DFT results

| Compound | Symmetry | System | Theory | Average relative linewidth ⟨Γ/ω⟩ at 400 K from the r2SCAN phonon Boltzmann equation [%] |
|---|---|---|---|---|
| rhombohedral Cu4InB6Se6 | #148 | temperature: 400 | Boltzmann equation in r2SCAN | 6.13 |